Calculated properties

According to r2SCAN meta-GGA, CaMn<sub>2</sub>Bi<sub>2</sub> (P-3m1) has a Weiss temperature θ<sub>W</sub> of -1100 K.

At the r2SCAN meta-GGA level, Cr3Si-type V<sub>3</sub>Ge shows a Weiss temperature θ<sub>W</sub> of 9.2 K.